1. tetragonal Th$_5$NiSe$_4$ (space group I4/m, no. 87): r2SCAN+rVV10 interband ε2 (0.5 eV) 66, interband ε2 (0.75 eV) 36, interband ε2 (1 eV) 34, interband ε2 (1.25 eV) 26, interband ε2 (1.5 eV) 18, interband ε2 (2 eV) 9.3
2. Na3RuH7 (space group P42/mnm), electrons: HSE06+SOC highest power factor over relaxation time (300 K) 9.9 ×10¹⁰ W/(m K² s), highest power factor over relaxation time (600 K) 21 ×10¹⁰ W/(m K² s), highest power factor over relaxation time (900 K) 32 ×10¹⁰ W/(m K² s)
3. hexagonal V$_3$AuAg$_2$S$_6$ (space group P$\bar{6}$2m, no. 189): r²SCAN sizes of spin moments (with spin-orbit coupling, V) 0.75 μB
4. triclinic NbP$_2$Se$_6$ (space group P1, no. 1): r2SCAN+rVV10 elastic constant (C45) -0.2 GPa, elastic constant (C46) -3.1 GPa, elastic constant (C56) -0.2 GPa
5. orthorhombic Al$_2$GaRu$_3$ (space group Cmmm, no. 65): r²SCAN plasma frequency 6.91 eV, rms Fermi velocity 5.45 ×10⁵ m/s, resistivity times mean free path 6.34 ×10⁻¹⁶ Ω m², lowest plasma frequency 6.56 eV, highest plasma frequency 7.08 eV, resistivity times mean free path along best axis 5.80 ×10⁻¹⁶ Ω m²
6. NaTl-type InNa, electrons as charge carriers: r2SCAN+SOC (remark: The undoped crystal's own electrons and holes change the coefficient by 10 μV/K or more up to 10²¹ per cm³ at 300 K, up to 10²¹ at 600 K and up to 10²¹ at 900 K, and the second set's often at heavier doping and lower temperature too. Those values hang on the overlap, and on giving electrons and holes the same relaxation time. r2SCAN can close a real gap. HSE06 gives these bands no gap) highest power factor over relaxation time (300 K) 8.5 ×10¹⁰ W/(m K² s), highest power factor over relaxation time (600 K) 31 ×10¹⁰ W/(m K² s), highest power factor over relaxation time (900 K) 62 ×10¹⁰ W/(m K² s)
7. cubic K$_4$GeSe$_4$ (space group P$\bar{4}$3n, no. 218), N$_{Se}$ defect, site 8e at 0.4 0.4 0.4, in the growth that favours it most: r2SCAN+rVV10 with HSE06 band edges formation energy with Fermi level at valence band top (charge +2) 2.50 eV, formation energy with Fermi level at valence band top (charge +1) 2.50 eV, formation energy with Fermi level at valence band top (charge 0) 3.27 eV, formation energy with Fermi level at valence band top (charge -1) 5.16 eV
8. monoclinic ZnBi$_2$O$_4$ (space group C2/m, no. 12), hole carriers: r2SCAN+SOC highest power factor over relaxation time (with a coefficient of at least 100 microvolt per K, 300 K) 4.6 ×10¹⁰ W/(m K² s)
9. Ba2FeTiO6 (space group Fm-3m): r2SCAN+U field gradient Vzz (Ti) 0.67 ×10²¹ V/m², field gradient's asymmetry (Ti) 0.00, quadrupole coupling size (Ti) 4.01 MHz, highest NQR line (Ti) 0.860 MHz, field gradient Vzz (O) 11.9 ×10²¹ V/m², field gradient's asymmetry (O) 0.01
10. triclinic C$_{12}$H$_{12}$CdI$_2$N$_6$ (space group P$\bar{1}$, no. 2), (001) face, I-terminated, with Cd beneath, from the bulk band edges: HSE06 surface electron affinity 4.72 eV
11. monoclinic TaYCa$_2$N$_4$ (space group P2/m, no. 10): r²SCAN distance to the next valence band 0.11 eV
12. kesterite Cu$_2$ZnSnS$_4$ (100)/hexagonal ZnO (11$\bar{2}$0) stack: r2SCAN+rVV10 work of separation 0.70 J/m², shortest distance across 1.74 Å, interface dipole 0.36 eV